Task: estimate the r2SCAN+D4 result for Xe (xenon) (space group P63/mmc).
Answer: average volume per atom 62.1 A^3/atom